LiLa2Rh4P3 (#115) was studied in r2SCAN, where its mean Bader charge on lithium atoms equals 0.84 e, its mean Bader charge on lanthanum atoms equals 1.56 e, its mean Bader charge on rhodium atoms equals -0.55 e and its mean Bader charge on phosphorus atoms equals -0.58 e.
HfTiAsP (#164) was studied in r2SCAN, where its mean Bader charge on hafnium atoms equals 1.72 e, its mean Bader charge on titanium atoms equals 1.49 e, its mean Bader charge on arsenic atoms equals -1.41 e and its mean Bader charge on phosphorus atoms equals -1.80 e.
Within r2SCAN, Pt2As2O7 (#227) is found to have a mean Bader charge on platinum atoms of 1.68 e, a mean Bader charge on arsenic atoms of 1.66 e and a mean Bader charge on oxygen atoms of -0.96 e.
V13Al3 (#38) was studied in r2SCAN, where its mean Bader charge on vanadium atoms equals 0.07 e and its mean Bader charge on aluminum atoms equals -0.29 e.